TiSnPtSe6 (Cm, #8)
functional: MACE-MPA-0+D3(BJ) (machine-learned potential)
unit cell volume: 411.0 Å³
number of atoms in the cell: 18

Zn2SeTe (Pm)
functional: r²SCAN
unit cell volume: 306.4 Å³
number of atoms in the cell: 12
volume per atom: 25.53 Å³

Mn3Nb6O11 (P-3m1)
functional: r²SCAN+U
conventional cell volume: 245.2 Å³
number of formula units Z: 1

CaMo2O7 (P2_1, #4)
functional: HSE06
cell volume V (Z = 2): 380.6 Å³
volume per atom: 19.03 Å³

CaAgSb (P6_3mc, #186)
functional: PBEsol
conventional cell volume: 143.9 Å³
number of atoms in the cell: 6

Ca2LaN2 (P-3m1)
functional: vdW-DF-cx
unit cell volume (5 atoms): 107.8 Å³

Mn2SnS4 (Cmmm, #65)
functional: r²SCAN+rVV10
volume of the conventional unit cell: 276.6 Å³
number of formula units Z: 2

SnGeSi2O8 (Cmmm, #65)
functional: r²SCAN+rVV10
volume of the conventional unit cell: 219.2 Å³
number of formula units Z: 2

CoPd2Al3 (P4/mmm)
functional: r²SCAN
unit cell volume (6 atoms): 79.81 Å³
volume per atom: 13.30 Å³

B7N3P3As (Imm2, #44)
functional: PET-OMAD-S (machine-learned potential)
cell volume: 258.3 Å³
number of formula units Z: 2

MgSc2Ga (Fm-3m, #225)
functional: MS-PBEl
unit cell volume (16 atoms): 330.1 Å³

Ag2BaF4 (P4/mmm, #123)
functional: r²SCAN
volume of the unit cell: 135.0 Å³
number of formula units Z: 1